r²SCAN gives Sr₂Pd₆AuSb (space group C2/m, No. 12) an energy above the convex hull of 87 meV per atom, an E_coh of 3.96 eV per atom, an electronic DOS g(EF) of 0.36 per eV per atom, a band-structure Sommerfeld coefficient γ_band of 8.5 mJ/(mol K²), a mass density of 8.59 g/cm3 and a formation energy with SOC of -0.547 eV per atom.

r²SCAN+rVV10 gives AgMgGaTe₃ (space group Cm, No. 8) an isochoric heat capacity CV at T = 50 K of 67.2 J/(mol K), an isochoric heat capacity CV at T = 100 K of 109.2 J/(mol K), an isochoric heat capacity CV at T = 200 K of 136.2 J/(mol K), an isochoric heat capacity CV at T = 298 K of 143.4 J/(mol K), an isochoric heat capacity CV at T = 600 K of 148.2 J/(mol K) and an isochoric heat capacity CV at T = 1000 K of 148.8 J/(mol K).

r²SCAN gives TiNiPdAl (space group F-43m, No. 216) an energy above the convex hull of 40 meV per atom, an E_coh of 4.92 eV per atom, an electronic DOS g(EF) of 0.83 per eV per atom, a band-structure Sommerfeld coefficient γ_band of 7.80 mJ/(mol K²) and a mass density of 7.21 g/cm3.

PBEsol+DMFT gives the (100) surface of ZrVSb (space group I4/mmm) (8.0 Å film) an electronic specific heat coefficient of 5.619 mJ/(mol K²).

PBEsol+DMFT gives Ti₂CuB₂ (space group Cmmm, No. 65) an electronic specific heat coefficient of 5.010 mJ/(mol K²).

r²SCAN predicts that Cr₂RhC (space group R-3m, No. 166) has an energy above the convex hull of 77 meV per atom, an E_coh of 5.01 eV per atom, an electronic DOS g(EF) of 0.88 per eV per atom, a band-structure Sommerfeld coefficient γ_band of 8.32 mJ/(mol K²) and a mass density of 8.15 g/cm3.

r²SCAN+rVV10 gives SnBr2 (space group Pnma) a phonon entropy Sph(50 K) of 33.0 J/(mol K), a phonon entropy Sph(100 K) of 71.7 J/(mol K), a phonon entropy Sph(200 K) of 119.4 J/(mol K), a phonon entropy Sph(298 K) of 148.5 J/(mol K), a phonon entropy Sph(600 K) of 200.1 J/(mol K) and a phonon entropy Sph(1000 K) of 238.2 J/(mol K). When SnBr2 (Pnma) is measured, the standard entropy is 149.8 J/(mol K) (298 K).

PBEsol+DMFT gives thallium nickelate (TlNiO3) (space group Pnma, No. 62) an electronic specific heat coefficient of 11.315 mJ/(mol K²).